Cd₂ZnI₆ (Cm) | r²SCAN | unit cell volume: 670.5 Å³ | number of formula units Z: 2
AgIn5Te8 (P-42m) | r2SCAN+rVV10 | cell volume V: 490.7 Å³ | number of atoms in the cell: 14
TiNiC₂ (P4/nmm) | PET-OMat-S (machine-learned potential) | unit-cell volume: 75.31 Å³ | number of formula units Z: 2
Fr₂SrTa₂O₇ (I4/mmm) | r²SCAN | volume of the conventional unit cell: 409.7 Å³ | number of atoms in the cell: 24
CoPtIrAl₃ (P4mm) | GGA-PBEsol | cell volume V: 78.19 Å³ | number of formula units Z: 1
β-Si₃N₄ (P6₃/m) | WC | conventional cell volume (Z = 2): 148.1 Å³
TaPtTe₃ (P2₁/m) | r2SCAN+rVV10 | conventional cell volume (Z = 2): 266.2 Å³
TiTaVRh (P4mm) | r²SCAN | unit cell volume (Z = 1): 61.16 Å³